Computed values

Task: estimate the hybrid DFT (HSE06) result for RuIr3 [I4/mmm].
Answer: electronic DOS in a window of about ±0.2 eV centered on the Fermi energy 0.703 states/eV per atom and Fermi-surface average of vF 8.052 10⁵ m/s

Task: estimate the G0W0 with spin-orbit coupling result for Sr3Al3Ge2SbO14 [P321].
Answer: calculated energy gap 6.58 eV

Q: What does a dielectric-dependent hybrid + SOC give for the β-In0.25Al0.75GaO3/β-Al1.25In0.25Ga0.5O3 heterojunction on a (001) β-Ga2O3 substrate (remark: this method failed a lab check: barrier for holes)?
A: The valence band lineup (β-In0.25Al0.75GaO3 measured from β-Al1.25In0.25Ga0.5O3) is 0.224 eV.

Q: What does r2SCAN with HSE06 band edges give for a N substitutional on O in HfSnO4 [Cmmm] (4i site at (0, 0.31, 0)) (remark: further charges may be stable)?
A: The (0/-1) defect level above the top of the valence band is 2.34 eV and the (0/-1) defect level below the bottom of the conduction band is 1.77 eV.

Task: estimate the DFT (r2SCAN) result for Ca5Zn2N [Pnma].
Answer: average volume per atom 26.2 Å³/atom

Q: What does r2SCAN+rVV10 give for Sr2CeThP4 [P2/m]?
A: The energy above hull (E_hull) is 2 meV/atom, the cohesive energy Ec is 5.16 eV per atom, the density is 5.16 g/cm^3 and the E_form (SOC) is -1.567 eV per atom.

Task: estimate the hybrid DFT (HSE06) result for Cs2FeF5 [P4/mmm].
Answer: calculated minimum direct energy gap 4.92 eV

Task: estimate the DFT (r2SCAN) result for Y5Ga6 [Cmmm].
Answer: magnetic moment 0.11 μB/atom